Calculated properties

[r2SCAN+rVV10] trigonal Gd2 I2 Sn1 (P-3m1, no. 164), at T = 300 K: lattice thermal conductivity (a) = 5.0 W/(m K), lattice thermal conductivity (b) = 5.0 W/(m K), lattice thermal conductivity (c) = 0.69 W/(m K)
[r2SCAN] hexagonal Ag2 S6 Sn1 V3 (P-62m, no. 189): nearest neighbours (V–S) = 2.33 Å, nearest neighbours (Ag–S) = 2.57 Å, nearest neighbours (Sn–S) = 2.66 Å